CuSeO4 (copper selenate) (P-1) by r2SCANh => volume of the unit cell (Z = 2) 145.1 Å³
CoPtGe4 (cobalt platinum germanide) (R-3m) by DFT-PBEsol => unit-cell volume (hexagonal axes) 291.6 Å³, number of atoms in the cell 18
Ta4Ni intermetallic (I4/m) by DFT-r2SCAN => cell volume V (Z = 2) 167.2 Å³
Ba5PbP2 (C2/c) by r2SCAN+rVV10 => unit cell volume 1249 Å³, number of atoms in the cell 32
CdGeN2 (cadmium germanium nitride) (R-3m) by MACE-MPA-0 (machine-learned potential) => unit cell volume (hexagonal axes) 200.6 Å³, number of formula units Z 3
Mg2Si (Fm-3m) by DFT-PBEsol => cell volume 253.1 Å³, number of atoms in the cell 12
bcc argon (Im-3m) by HSE06+D3 (remark: doubtful: two programs disagree under rVV10) => cell volume (2 atoms) 85.66 Å³
W2B (ditungsten boride) (Pbcn) by DFT-r2SCAN => volume of the unit cell 156.8 Å³, number of atoms in the cell 12